Formula; Space group; Theory; Remark; Result
SmCrO3; Pnma; r²SCANh; -; cell volume (20 atoms) 224.6 Å³
SrBa₃S₄; Cmmm, #65; PBEsol; -; "cell volume 490.0 Å³; number of formula units Z 2"
Au₂Al; Pnma, #62; r2SCAN; -; "cell volume (12 atoms) 197.6 Å³; volume per atom 16.47 Å³"
Ag₃Sc₃HfSe₈; R-3m, #166; r2SCAN; -; "cell volume (hexagonal axes) 1048 Å³; number of formula units Z 3"
CuGa₅Se₄S₄; P-42m, #111; r²SCAN+rVV10; -; cell volume (Z = 1) 306.7 Å³
CsRbAgBi; Amm2; r2SCAN; -; cell volume (16 atoms) 678.4 Å³
AlNbRu₄Co₂; Pmm2, #25; SevenNet-0 (machine-learned potential); doubtful: it relaxed to a cell whose proportions differ from the given one's by over 8%; cell volume (8 atoms) 109.1 Å³
theta-Al₂O₃; C2/m, #12; MACE-MPA-0 (machine-learned potential); -; cell volume (Z = 4) 193.1 Å³